Calculated properties

Task: estimate the SevenNet-0 (machine-learned potential) result for the potassium lanthanum zirconium oxide KLaZr$_2$O$_6$ (P4/mmm).
Answer: unit cell volume (10 atoms) 145.9 Å³ and volume per atom 14.59 Å³

Q: What does SCAN+rVV10 give for Pt$_6$AuBi intermetallic (Fm$\bar{3}$m)?
A: The volume of the unit cell (32 atoms) is 515.3 Å³.

Q: What does DFT-PBE give for MnZn intermetallic (Pm$\bar{3}$m)?
A: The unit cell volume is 28.18 Å³, the number of formula units Z is 1 and the volume per atom is 14.09 Å³.

Task: estimate the rigid-ion Morse (force field) result for SnGeO4 (I-4m2).
Answer: volume of the unit cell (12 atoms) 140.3 Å³ and volume per atom 11.69 Å³

Task: estimate the DFT-r2SCAN result for NaCaBiF6 (No. 143).
Answer: volume of the conventional unit cell 115.2 Å³ and number of formula units Z 1

Task: estimate the PET-MAD-S 1.6 (machine-learned potential) result for Cu$_2$PbSe$_2$Te (Imm2).
Answer: unit cell volume 312.4 Å³, number of formula units Z 2 and volume per atom 26.03 Å³

Task: estimate the DFT-r2SCAN result for B2 CoZr (Pm$\bar{3}$m).
Answer: volume of the conventional unit cell (2 atoms) 33.06 Å³

Task: estimate the DFT-r2SCAN result for CrRh$_8$Pt$_2$ intermetallic (C2/m).
Answer: volume of the conventional unit cell 306.7 Å³, number of atoms in the cell 22 and volume per atom 13.94 Å³

Q: What does r²SCAN+rVV10 give for NbTiSe3Te (P3m1)?
A: The unit cell volume (6 atoms) is 140.0 Å³.

Task: estimate the DFT-r2SCAN result for SrIn2WTe6 (P1).
Answer: unit cell volume 2877 Å³, number of formula units Z 8 and volume per atom 35.96 Å³

Task: estimate the PET-MAD-S 1.6 (machine-learned potential) result for CGeMgS (Pmm2).
Answer: conventional cell volume 67.15 Å³, number of atoms in the cell 4 and volume per atom 16.79 Å³

Q: What does DFT-PBEsol give for Pd2Au3In2Si3 (P2/m)?
A: The unit cell volume is 175.4 Å³ and the number of formula units Z is 1.

Q: What does DFT-r2SCAN give for AuSn$_2$Bi$_3$ intermetallic (Cc)?
A: The unit-cell volume (24 atoms) is 894.6 Å³.

Task: estimate the DFT-r2SCAN result for CdHg3S3Te (P3m1).
Answer: volume of the unit cell (8 atoms) 225.9 Å³

Task: estimate the r²SCAN+rVV10 result for CoCu$_2$In$_3$ intermetallic (C2/m).
Answer: cell volume 187.8 Å³ and number of atoms in the cell 12

Task: estimate the PET-OMAD-S (machine-learned potential) result for Pd$_2$CuSn$_4$ intermetallic (R$\bar{3}$m).
Answer: unit cell volume (hexagonal axes, 21 atoms) 427.9 Å³

Q: What does PET-OMAD-S (machine-learned potential) give for CdSSe$_3$Te$_2$Zn$_5$ (Cm)?
A: The volume of the unit cell is 589.2 Å³ and the number of atoms in the cell is 24.

Task: estimate the DFT-PBEsol result for As$_4$Ga$_3$In$_5$N$_4$ (R3m).
Answer: conventional cell volume (hexagonal axes) 935.4 Å³, number of formula units Z 3 and volume per atom 19.49 Å³

Task: estimate the PET-OMAD-S (machine-learned potential) result for antiperovskite Ba$_3$OSn (Pm$\bar{3}$m).
Answer: unit-cell volume 158.2 Å³ and number of atoms in the cell 5

Task: estimate the HSEsol result for Rb$_2$S$_7$Sb$_4$ (P2$_1$/c).
Answer: unit cell volume 727.2 Å³ and number of atoms in the cell 26

Task: estimate the MACE-MPA-0 (machine-learned potential) result for the lanthanum titanium scandium oxide LaTiSc$_2$O$_6$ (I$\bar{4}$2m).
Answer: unit-cell volume (Z = 2) 245.5 Å³

Q: What does PET-MAD-S 1.6 (machine-learned potential) give for the titanium gallium boride Ti$_3$GaB (Pm$\bar{3}$m)?
A: The unit-cell volume (5 atoms) is 76.09 Å³.

Q: What does DFT-PBE give for the magnesium titanium oxide MgTiO$_3$ (R3m)?
A: The conventional cell volume (hexagonal axes, Z = 3) is 181.0 Å³ and the volume per atom is 12.06 Å³.

Task: estimate the PET-MAD-S 1.6 (machine-learned potential) result for orthorhombic FeSe$_2$.
Answer: volume of the conventional unit cell 99.24 Å³ and number of formula units Z 2

Task: estimate the PET-MAD-S 1.6 (machine-learned potential) result for MgTiCuZn intermetallic (F$\bar{4}$3m).
Answer: cell volume (Z = 4) 240.8 Å³

Task: estimate the PET-OMat-S (machine-learned potential) result for Sc$_4$ZrAu intermetallic (P4/mmm).
Answer: conventional cell volume 137.5 Å³ and number of atoms in the cell 6

Q: What does DFT-r2SCAN give for the strontium calcium gold phosphide SrCaAu$_2$P$_2$ (P6$_3$/mmc)?
A: The unit cell volume is 263.4 Å³ and the number of formula units Z is 2.

Task: estimate the PET-MAD (a learned potential that was trained on r²SCAN), at its own relaxed structure and not DFT's result for half-Heusler PtSnTi.
Answer: unit-cell volume (Z = 4) 237.1 Å³

Task: estimate the MS1 result for Nb$_3$Ru$_5$Co$_4$ intermetallic (Pmmm).
Answer: conventional cell volume (Z = 1) 158.8 Å³

Task: estimate the DFT-r2SCAN result for the palladium gallium antimonide Pd$_2$GaSb (P2$_1$/c).
Answer: unit cell volume (16 atoms) 286.4 Å³

Task: estimate the DFT (LDA) result for CGe$_3$ (P$\bar{3}$m1).
Answer: unit-cell volume (8 atoms) 135.1 Å³

Task: estimate the r²SCAN+U result for Rb2MoF6 (P-3m1).
Answer: unit cell volume (9 atoms) 149.6 Å³